Calculated properties

1. KPdPb in P2₁/m: DFT (r2SCAN) cell volume 185.2 Å³, number of formula units Z 2
2. Y₄Au₃Li in P4/mmm: DFT-PBEsol unit cell volume 183.6 Å³, number of formula units Z 1
3. TaW₃Si₈ in Pmmm: SevenNet-l3i5 (machine-learned potential) unit-cell volume (Z = 1) 167.3 Å³
4. As₂Se₃ in R3̄m: DFT (LDA) unit cell volume (hexagonal axes) 337.8 Å³, number of formula units Z 3
5. Nb₃Mn₈Zn₂Al₃ in I4/mmm: DFT (r2SCAN) unit cell volume (32 atoms) 473.3 Å³, volume per atom 14.79 Å³
6. Al3GaS3Se3 in R3: DFT (r2SCAN) unit-cell volume (hexagonal axes) 572.7 Å³, number of atoms in the cell 30
7. PbHfO₃ in I4/m: DFT-PBEsol cell volume V (40 atoms) 663.2 Å³, volume per atom 16.58 Å³
8. MgSn2S2Se in Immm: LAK cell volume V 295.3 Å³, number of atoms in the cell 12
9. K₃CoI₅ in Pnma: r2SCAN+U+rVV10 unit cell volume (Z = 4) 1425 Å³, volume per atom 39.57 Å³
10. CsCl-type PdLi in Pm3̄m: PET-OMAD-S (machine-learned potential) unit cell volume (2 atoms) 25.38 Å³
11. USc₅C₅ in C2/m: DFT (r2SCAN) unit cell volume 322.3 Å³, number of formula units Z 2
12. Fe₂Co₃PtNi₂ in Pmm2: r2SCAN+rVV10 cell volume V (8 atoms) 92.43 Å³
13. Hg₃TeS₂ in Imm2: r2SCAN+rVV10 cell volume 340.7 Å³, number of formula units Z 2
14. MgCuSi in C2/m: DFT (r2SCAN) volume of the conventional unit cell (12 atoms) 183.5 Å³, volume per atom 15.29 Å³
15. Cu₂InAlO₄ in P2/m: DFT-PBEsol unit-cell volume 94.00 Å³, number of atoms in the cell 8
16. Hf9Ti3Ga4N2 in I4mm: PET-OMAD-S (machine-learned potential) unit cell volume 608.6 Å³, number of formula units Z 2